DFT results

Calculations on the 193Ir Mössbauer spectrum of NbRhIrZn (F-43m) with r2SCAN meta-GGA yield an isomer shift at Ir nuclei with respect to a metallic Ir absorber of 0.65 mm/s and an electric quadrupole splitting at the iridium nucleus of 0.00 mm/s.

Calculations on recoil-free γ-ray resonance absorption by iridium-193 in intermetallic Sc₂IrGa₃ (Fmmm) with r2SCAN meta-GGA yield an isomer shift at Ir nuclei with respect to a metallic Ir absorber of 0.48 mm/s.

Calculations on recoil-free γ-ray resonance absorption by iridium-193 in Y₂IrSi₃ (yttrium iridium silicide) (Fmmm) with r2SCAN meta-GGA yield an isomer shift at Ir nuclei with respect to a metallic Ir absorber of 0.66 mm/s.

With r2SCAN+rVV10, we obtain for recoil-free γ-ray resonance absorption by iridium-193 in IrCs₂Br₂F₄ (I4/mmm) an isomer shift at Ir nuclei with respect to a metallic Ir absorber of -1.19 mm/s.

Calculations on recoil-free γ-ray resonance absorption by iridium-193 in La₄IrTe₃ (lanthanum iridium telluride) (Cmmm) with r2SCAN+rVV10 yield an isomer shift at Ir nuclei with respect to a metallic Ir absorber of 3.32 mm/s.

Calculations on recoil-free γ-ray resonance absorption by iridium-193 in K₃IrC₆N₆ (Pbcn) with r2SCAN meta-GGA yield an isomer shift at Ir nuclei with respect to a metallic Ir absorber of 0.34 mm/s.

With r2SCAN meta-GGA, we obtain for recoil-free γ-ray resonance absorption by iridium-193 in intermetallic CoRh₂Ir (I4̄m2) an isomer shift at Ir nuclei with respect to a metallic Ir absorber of 0.70 mm/s.

Calculations on recoil-free γ-ray resonance absorption by iridium-193 in intermetallic CaTa₂Ir₂ (I4/mmm) with r2SCAN meta-GGA yield an isomer shift at Ir nuclei with respect to a metallic Ir absorber of 2.84 mm/s.